With r²SCAN+rVV10, we obtain for Ca$_2$TeSe in R-3m (calculated at 600 K) a 3rd-order/2nd-order force ratio in percent for thermal displacements with classical statistics of 26, a percent 4-phonon contribution to τ⁻¹ of heat-carrying phonons of 16 and a percent of lattice heat conduction due to interband phonon tunneling of 4.
With r2SCAN, we obtain for Ru2CuAl6 in P-3m1 a calculated density of 4.835 g/cm^3, a mean distance to the closest neighbouring atom of 2.508 Å, an a of 4.097 Å, a unit-cell edge length c of 10.10 Å and an avg. NN distance at the Ru site (8 neighbors) of 2.513 Å.
Calculations on BaSrMn$_2$O$_6$ in P6$_3$/mmc with r²SCAN+U yield a magnetization M of 0.00 μB per atom.
With HSE06, we obtain for a tin vacancy in rutile tin dioxide in P4$_2$/mnm (remark: v_Sn can rearrange into a lower defect) a total magnetic moment in charge state -3 of 1 μB.
With r2SCAN, we obtain for a neutral zinc vacancy in Gd$_2$ZnO$_4$ in C2/m (μ_Zn at the Zn-rich limit) an E$_{form}$ of 5.37 eV.
Calculations on Mg$_3$Au$_2$Ag$_3$ in P-62m with r2SCAN yield a density of electronic states g(E) within roughly 0.2 eV on either side of the Fermi level of 0.284 states/eV per atom.
Calculations on CuIn$_2$S$_4$ in I-4 with optB86b-vdW yield a computed energy gap of 0.00 eV.
With r²SCAN+U+rVV10, we obtain for CuSbF$_5$ in C2/c an E$_{hull}$ of 46 meV atom⁻¹, a calculated density of 4.73 g/cm^3 and a formation enthalpy with spin-orbit coupling of -2.176 eV per atom.
With r2SCAN, we obtain for La$_2$MgO$_4$ in Cmce a Froehlich coupling parameter of the electron polaron of 3.10, a polaron binding energy for electrons of 194 meV, an effective mass of the electron polaron of 2.1 mₑ, a valence-band Fröhlich constant of 4.73, an E$_b$ (hole polaron) of 307 meV and a mean LO phonon frequency ω$_{LO}$ of 59 meV.
With r2SCAN, we obtain for CaSc$_2$MgAu$_4$ in R-3m a B$_0$ of 73 GPa.
With r²SCAN+U, we obtain for RbFeScF$_6$ in C2 a m*$_{DOS}$ (electrons) of 14 mₑ, an effective density of states at the conduction band edge at 300 K of 1.3e+21 per cm³, a separation between the lowest conduction band and the next one of the same spin of 0.12 eV, an opposite-spin CB edge relative to the overall CB minimum of 0.06 eV, a m$_{dh}$* of 34 mₑ and an effective DOS N$_v$ (T = 300 K) of 4.9e+21 per cm³.
Calculations on LaYMg in I4mm with r2SCAN yield a DOS at the Fermi level of 0.86 per eV per atom.